r²SCAN+rVV10 with HSE06 band edges predicts that a vertical MoSeS/PdSe2 heterostructure of monolayers has a conduction-band edge of the top layer above that of the bottom layer of -0.604 eV.
r²SCAN+rVV10 with HSE06 band edges gives a vertical GaS/Bi2Te3 heterostructure of monolayers a conduction-band edge of the top layer above that of the bottom layer of 1.47 eV.
r²SCAN+rVV10 with HSE06 band edges predicts that a vertical SnS/PdS2 heterostructure of monolayers has a conduction-band edge of the top layer above that of the bottom layer of 0.901 eV.
r²SCAN+rVV10 with HSE06 band edges predicts that a vertical InSe/MoS2 heterostructure of monolayers has a conduction-band edge of the top layer above that of the bottom layer of 0.111 eV.
r²SCAN+rVV10 with HSE06 band edges gives a vertical SiH/HfNBr heterostructure of monolayers a conduction-band edge of the top layer above that of the bottom layer of 1.375 eV.
r²SCAN+rVV10 with HSE06 band edges predicts that a vertical HfS2/phosphorene heterostructure of monolayers has a conduction-band edge of the top layer above that of the bottom layer of -0.948 eV.
r²SCAN+rVV10 with HSE06 band edges gives a vertical GeS/ZrSeS heterostructure of monolayers a conduction-band edge of the top layer above that of the bottom layer of 1.63 eV.
r²SCAN+rVV10 with HSE06 band edges predicts that a vertical Sb2Te2Se/PtSTe heterostructure of monolayers has a conduction-band edge of the top layer above that of the bottom layer of -0.608 eV.